Simulation summary

* Au4BiSr2Zn3 (P-4m2): r2SCAN σ_abs/V for a small spherical nanoparticle in water at λ = 400–700 nm 23 μm²/μm³, σ_abs/V for a small spherical nanoparticle in water at λ = 700–1350 nm 3.9 μm²/μm³
* LaMgIn (Imma): r2SCAN σ_abs/V for a small spherical nanoparticle in water at λ = 400–700 nm 19 μm²/μm³, σ_abs/V for a small spherical nanoparticle in water at λ = 700–1350 nm 4.2 μm²/μm³
* Li8Nd7Ge10 (Cmmm): r2SCAN σ_abs/V for a small spherical nanoparticle in water at λ = 400–700 nm 13 μm²/μm³, σ_abs/V for a small spherical nanoparticle in water at λ = 700–1350 nm 5.7 μm²/μm³
* B12CaLa (P4/mmm): r2SCAN σ_abs/V for a small spherical nanoparticle in water at λ = 400–700 nm 6.1 μm²/μm³, σ_abs/V for a small spherical nanoparticle in water at λ = 700–1350 nm 20 μm²/μm³
* AcAlPd4 (Cmmm): r2SCAN σ_abs/V for a small spherical nanoparticle in water at λ = 400–700 nm 19 μm²/μm³, σ_abs/V for a small spherical nanoparticle in water at λ = 700–1350 nm 5.0 μm²/μm³
* GaS4Sc6 (Cmcm): r2SCAN σ_abs/V for a small spherical nanoparticle in water at λ = 400–700 nm 30 μm²/μm³, σ_abs/V for a small spherical nanoparticle in water at λ = 700–1350 nm 7.8 μm²/μm³
* BMoNb (Cmcm): r2SCAN σ_abs/V for a small spherical nanoparticle in water at λ = 400–700 nm 9.7 μm²/μm³, σ_abs/V for a small spherical nanoparticle in water at λ = 700–1350 nm 4.2 μm²/μm³
* CV2 (P-3m1): r2SCAN σ_abs/V for a small spherical nanoparticle in water at λ = 400–700 nm 11 μm²/μm³, σ_abs/V for a small spherical nanoparticle in water at λ = 700–1350 nm 4.1 μm²/μm³
* La3Ni2Sn2 (Immm): r2SCAN σ_abs/V for a small spherical nanoparticle in water at λ = 400–700 nm 19 μm²/μm³, σ_abs/V for a small spherical nanoparticle in water at λ = 700–1350 nm 6.4 μm²/μm³
* Rh4ZnZr3 (R-3m): r2SCAN σ_abs/V for a small spherical nanoparticle in water at λ = 400–700 nm 11 μm²/μm³, σ_abs/V for a small spherical nanoparticle in water at λ = 700–1350 nm 8.1 μm²/μm³
* In2Se (P-3m1): r²SCAN+rVV10 σ_abs/V for a small spherical nanoparticle in water at λ = 400–700 nm 12 μm²/μm³, σ_abs/V for a small spherical nanoparticle in water at λ = 700–1350 nm 6.5 μm²/μm³
* CaCu2Si (P63/mmc): r2SCAN σ_abs/V for a small spherical nanoparticle in water at λ = 400–700 nm 27 μm²/μm³, σ_abs/V for a small spherical nanoparticle in water at λ = 700–1350 nm 5.3 μm²/μm³